tungsten sulfoselenide [P6̄m2], neutral vacant Se site, at the Se-rich extreme
functional: r²SCAN+rVV10
formation energy: 2.66 eV